Calculated properties

Within PBE, Ge1 I1 La1 (space group P-3m1, No. 164) is found to have a density of 5.24 g/cm³, an energy above competing phases of -9 meV/atom, a cohesive energy of 4.24 eV/atom and a states at Fermi level of 0.41 per eV per atom.

As2 Cu1 Li5 (space group P-6m2, No. 187) was studied in r²SCAN+rVV10, where its density equals 3.42 g/cm³, its energy above competing phases equals 7 meV/atom, its cohesive energy equals 2.98 eV/atom and its states at Fermi level equals 0.04 per eV per atom.

Ce1 Mg5 Ru4 (space group P4/m, No. 83) was studied in r2SCAN, where its density equals 6.63 g/cm³, its energy above competing phases equals 157 meV/atom, its cohesive energy equals 3.83 eV/atom and its states at Fermi level equals 0.51 per eV per atom.

Sr3La2Al2O7(O2)2 (space group I4/mmm) was studied in r2SCAN, where its density equals 5.52 g/cm³, its energy above competing phases equals 32 meV/atom and its cohesive energy equals 5.88 eV/atom.

Cl4 Li2 Ti1 (space group Imma, No. 74) was studied in r²SCAN+U+rVV10, where its density equals 2.38 g/cm³ and its energy above competing phases equals 6 meV/atom.

Sr3B2N4 (space group Pm-3m) was studied in r2SCAN, where its density equals 3.81 g/cm³, its energy above competing phases equals 7 meV/atom and its cohesive energy equals 5.38 eV/atom. Experimentally, Sr3B2N4 (α, cubic, Im-3m) has a density of 3.8 g/cm³ (calculated from X-ray cell).

Within r2SCAN, Co1 Mn1 Si1 (space group Ima2, No. 46) is found to have a density of 6.60 g/cm³, an energy above competing phases of 8 meV/atom, a cohesive energy of 4.66 eV/atom and a states at Fermi level of 0.27 per eV per atom.

C1 I1 Y2 (space group P6<sub>3</sub>/mmc, No. 194) was studied in r2SCAN, where its density equals 5.79 g/cm³, its cohesive energy equals 5.21 eV/atom and its states at Fermi level equals 0.574 per eV per atom.

Within r2SCAN, Re4 Si2 Zr1 (space group Cmmm, No. 65) is found to have a density of 13.42 g/cm³, a cohesive energy of 6.86 eV/atom and a states at Fermi level of 0.43 per eV per atom.

Within PBE, Be3 C1 N2 O2 (space group P-4m2, No. 115) is found to have a density of 3.15 g/cm³, an energy above competing phases of 140 meV/atom and a cohesive energy of 5.93 eV/atom.

Within PBEsol, SrRhSn (space group Pnma) is found to have a density of 7.43 g/cm³ and a states at Fermi level of 0.72 per eV per atom.

Be3 Ir1 (space group Fm-3m, No. 225) was studied in r2SCAN, where its density equals 9.40 g/cm³, its cohesive energy equals 5.00 eV/atom and its states at Fermi level equals 0.25 per eV per atom.

Ge1 Na1 O5 Ta1 (space group C2/c, No. 15) was studied in PBE, where its density equals 5.53 g/cm³, its energy above competing phases equals -24 meV/atom and its cohesive energy equals 5.85 eV/atom.

Cs2 F5 Lu1 (space group Cm, No. 8) was studied in r2SCAN, where its density equals 5.22 g/cm³ and its cohesive energy equals 4.88 eV/atom.

Within r2SCAN, double perovskite LiLa<sub>2</sub>IrO<sub>6</sub> is found to have a density of 7.72 g/cm³, an energy above competing phases of -39 meV/atom and a cohesive energy of 5.94 eV/atom.

F5 K9 P4 V2 (space group I4mm, No. 107) was studied in r2SCAN, where its density equals 2.18 g/cm³, its energy above competing phases equals 50 meV/atom and its cohesive energy equals 3.48 eV/atom.

Within r2SCAN, Cd1 O3 Ti1 (space group P2<sub>1</sub>/c, No. 14) is found to have a density of 5.80 g/cm³ and a cohesive energy of 5.34 eV/atom. Measurements on Cd1 O3 Ti1 (orthorhombic, Pnma) find a density of 6.5 g/cm³ (298 K).

Co2 Si2 Y1 (space group I4/mmm, No. 139) (spin polarisation off) was studied in r2SCAN, where its density equals 6.05 g/cm³, its cohesive energy equals 5.34 eV/atom and its states at Fermi level equals 0.42 per eV per atom.

O13 V6 (space group C2/m, No. 12) was studied in r2SCAN, where its density equals 3.95 g/cm³, its energy above competing phases equals -15 meV/atom, its cohesive energy equals 6.01 eV/atom and its states at Fermi level equals 0.23 per eV per atom. In experiments on it, the density is 3.91 g/cm³.

Within PBE, GdNiSn (space group Pnma) is found to have a density of 8.82 g/cm³, an energy above competing phases of -77 meV/atom, a cohesive energy of 4.53 eV/atom and a states at Fermi level of 0.69 per eV per atom.

Within r2SCAN, ScPtBe (space group Cmcm) is found to have a density of 8.94 g/cm³, a cohesive energy of 5.43 eV/atom and a states at Fermi level of 0.518 per eV per atom.

Ba1 P2 Pt2 Sr1 (space group P-3m1, No. 164) was studied in r²SCAN+rVV10, where its density equals 8.22 g/cm³, its energy above competing phases equals 51 meV/atom, its cohesive energy equals 5.12 eV/atom and its states at Fermi level equals 0.60 per eV per atom.

Within r2SCAN, Au1 Li3 (space group Fm-3m, No. 225) (uniaxial strain ∥ [001]: -3%) is found to have a density of 5.921 g/cm³, a mean distance to the nearest neighbour of 2.708 Å, a shortest distance from Li to its first shell of neighbours of 2.708 Å, a longest distance from Li to its first shell of neighbours of 2.708 Å and a mean transverse strain of 1.411 %.

CaMn2O4 (space group Ama2) was studied in r²SCAN+U+rVV10, where its density equals 4.75 g/cm³ and its energy above competing phases equals 27 meV/atom. When CaMn2O4 (marokite, Pbcm) is measured, the density is 4.64 g/cm³ (measured specific gravity).

B1 C1 P1 Si1 (space group R3m, No. 160) was studied in PBE, where its density equals 2.99 g/cm³, its energy above competing phases equals 100 meV/atom and its cohesive energy equals 5.75 eV/atom.

Within PBE, Cr2MoO6 (space group P312) is found to have a density of 5.36 g/cm³, an energy above competing phases of 74 meV/atom and a cohesive energy of 5.60 eV/atom.

La1 P1 S3 Th1 (space group Pc, No. 7) was studied in r2SCAN, where its density equals 5.99 g/cm³ and its cohesive energy equals 5.66 eV/atom.

Within r²SCAN+rVV10, Ir1 Pt1 Sb1 Te2 (space group Pna2<sub>1</sub>, No. 33) is found to have a density of 11.23 g/cm³, an energy above competing phases of 123 meV/atom, a cohesive energy of 4.62 eV/atom and a states at Fermi level of 0.23 per eV per atom.

Within r²SCAN+U, Cl3 Rb1 V1 (space group P6<sub>3</sub>/mmc, No. 194) is found to have a density of 3.08 g/cm³ and an energy above competing phases of -36 meV/atom.

Be1 F2 (space group I4<sub>1</sub>32, No. 214) was studied in r2SCAN, where its density equals 1.11 g/cm³ and its cohesive energy equals 5.25 eV/atom. Measurements on Be1 F2 (amorphous) find a density of 1.986 g/cm³ (298 K). Measurements on Be1 F2 (phase not stated) find a cohesive energy of 5.13 eV per atom (heats of formation).

Pt2 Si2 Zr1 (space group I4/mmm, No. 139) was studied in PBEsol, where its density equals 11.30 g/cm³, its mean distance to the nearest neighbour equals 2.472 Å, its lattice constant a equals 3.937 Å, its lattice constant c equals 10.19 Å and its mean distance from the Pt site to its 4 nearest neighbours equals 2.428 Å.

Within r²SCAN+rVV10, Al1 Bi1 Ga1 Sb1 (space group R3m, No. 160) is found to have a density of 5.88 g/cm³, an energy above competing phases of 34 meV/atom and a cohesive energy of 3.11 eV/atom.